{"compound": "klockmannite copper(II) selenide", "method": "PET-OMat-S (machine-learned potential)", "unit cell volume [Å³]": 244.8, "number of atoms in the cell": 12}
{"compound": "LiFeCl3", "space_group": "Fddd", "method": "r2SCAN+rVV10", "unit cell volume (80 atoms) [Å³]": 1551}
{"compound": "rhombohedral Pb₂BiTaO₆", "space_group": "R3̄", "method": "PBEsol", "unit cell volume (hexagonal axes, 30 atoms) [Å³]": 457.8}
{"compound": "cubic Ti₄MgZnS₈", "space_group": "F4̄3m", "method": "PBEsol", "conventional cell volume [Å³]": 1030, "number of formula units Z": 4, "volume per atom [Å³]": 18.39}
{"compound": "YScAlN3", "space_group": "Imm2", "method": "PBE", "unit cell volume [Å³]": 141.6, "number of formula units Z": 2}
{"compound": "kesterite-type CZTSe", "method": "PBEsol", "unit cell volume [Å³]": 362.3, "number of formula units Z": 2, "volume per atom [Å³]": 22.65}
{"compound": "tetragonal CaMn₂Sb₂", "space_group": "P4₂mc", "method": "r2SCANh", "cell volume V [Å³]": 537.8, "number of atoms in the cell": 20, "volume per atom [Å³]": 26.89}
{"compound": "rhombohedral Ag₂InSnSb₂", "space_group": "R3m", "method": "r²SCAN", "unit cell volume (hexagonal axes, 18 atoms) [Å³]": 463.0}
{"compound": "tetragonal BaB₂S₄", "space_group": "P4/nbm", "method": "r2SCAN+rVV10", "volume of the unit cell [Å³]": 295.4, "number of formula units Z": 2}
{"compound": "rhombohedral RbNbCl₆", "space_group": "R3̄", "method": "r²SCAN", "unit cell volume (hexagonal axes, 24 atoms) [Å³]": 664.0, "volume per atom [Å³]": 27.67}
{"compound": "trigonal HgZnS₂", "space_group": "P3m1", "method": "PET-OMAD-S (machine-learned potential)", "unit-cell volume [Å³]": 176.9, "number of formula units Z": 2}
{"compound": "LaPd3RhHg", "space_group": "R3m", "method": "MACE-MPA-0 (machine-learned potential)", "cell volume (hexagonal axes, 18 atoms) [Å³]": 342.2}
{"compound": "Sn7Si", "space_group": "I-42m", "method": "LDA", "unit cell volume [Å³]": 396.8, "number of formula units Z": 2}
{"compound": "monoclinic Hf₆PtC₄", "space_group": "C2/m", "method": "r2SCAN+rVV10", "cell volume V [Å³]": 329.1, "number of formula units Z": 2}
{"compound": "tetragonal Mg₂Au₅Ga", "space_group": "I4/mmm", "method": "r²SCAN", "cell volume (Z = 2) [Å³]": 275.2}
{"compound": "tetragonal LiNiBr₄", "space_group": "I4̄", "method": "LDA", "cell volume [Å³]": 301.9, "number of formula units Z": 2, "volume per atom [Å³]": 25.16}
{"compound": "rock-salt titanium carbide", "space_group": "Fm3̄m", "method": "r²SCAN", "unit-cell volume (Z = 4) [Å³]": 81.35, "volume per atom [Å³]": 10.17}
{"compound": "monoclinic Pd₈Ag₃", "space_group": "C2/m", "method": "PBEsol", "unit cell volume (22 atoms) [Å³]": 331.2, "volume per atom [Å³]": 15.05}
{"compound": "Cu2PtAl3", "space_group": "P4/mmm", "method": "mBEEF", "cell volume V [Å³]": 80.03, "number of atoms in the cell": 6}
{"compound": "tetragonal YBi₂O₄Cl", "space_group": "P4/mmm", "method": "PBEsol", "unit-cell volume [Å³]": 130.5, "number of formula units Z": 1}
{"compound": "hexagonal zinc telluride", "space_group": "P6₄22", "method": "r2SCAN+rVV10", "volume of the unit cell (Z = 3) [Å³]": 152.9}
{"compound": "AlB2-type zirconium diboride", "space_group": "P6/mmm", "method": "PBE", "unit-cell volume (Z = 1) [Å³]": 30.81}
{"compound": "cubic chromium monocarbide", "space_group": "Fm3̄m", "method": "PBE", "volume of the unit cell (8 atoms) [Å³]": 69.23}
{"compound": "triclinic CsLiZn₂Br₆", "space_group": "P1", "method": "r2SCAN+rVV10", "unit-cell volume [Å³]": 300.0, "number of atoms in the cell": 10}